DFT results

| formula | symmetry | method | lowest optical phonon at the zone centre (negative if imaginary) [cm⁻¹] |
|---|---|---|---|
| BaAuSn | P63/mmc | r²SCAN | 37.93 |